Simulation summary

r²SCAN predicts that CrMnB2 (space group Amm2) has an energy of formation of -0.43 eV per atom. r2SCAN+rVV10 gives Co1 Cu1 Mn1 Te3 (space group P2_1/m) an energy of formation of -0.21 eV per atom. GGA-PBEsol predicts that Mg1 Sn2 (space group C2/m) has an energy of formation of -0.07 eV per atom. HSE06+D3 gives germanium diselenide (space group P-3m1) an energy of formation of -0.19 eV per atom. In the lab, GeSe2 (phase not stated) shows a formation enthalpy of -93.2 kJ/mol (298.15 K). HSE predicts that Co2 Cu3 Pd3 (space group Pmmn) ((2+2) SL) has an energy of formation of -0.19 eV per atom. BLYP+D3 predicts that NaMg2AlSe4 (space group I-42m) (remark: doubtful: it includes the strain energy of another functional's geometry) has an energy of formation of -1.48 eV per atom. GGA-PBEsol predicts that Au2 Cs1 F4 I2 Rb1 (space group Cm) has an energy of formation of -1.42 eV per atom. r²SCAN predicts that Ag8 S6 Ti1 (space group Pna2_1) has an energy of formation of -0.40 eV per atom. HSE gives Cu2 Li1 P2 Y1 (space group P-3m1) (remark: doubtful: it includes the strain energy of another functional's geometry) an energy of formation of -0.93 eV per atom. vdW-DF-cx predicts that Cu2 Se3 (space group Cmcm) (remark: doubtful: it includes the strain energy of another functional's geometry) has an energy of formation of 0.11 eV per atom. WC predicts that Ge1 Ti1 Zr1 (space group Pmm2) (remark: doubtful: it includes the strain energy of another functional's geometry) has an energy of formation of -0.65 eV per atom. r²SCAN predicts that F6 Na1 Ni1 Rb2 (space group Fm-3m) has an energy of formation of -2.69 eV per atom. r²SCAN gives Mn4 Nb1 Ru1 (space group F-43m) an energy of formation of 0.03 eV per atom. PET-OMat-S (machine-learned potential) predicts that Co1 Mn2 Ni1 Si2 (space group Pmc2_1) ((1+1) SL) has an energy of formation of -0.48 eV per atom. GGA-PBEsol gives Cd3 Pb1 S1 Se2 Te1 (space group Cm) an energy of formation of -0.45 eV per atom. DFT-LDA predicts that Ge1 Hf1 Zr1 (space group P4/nmm) has an energy of formation of -0.66 eV per atom.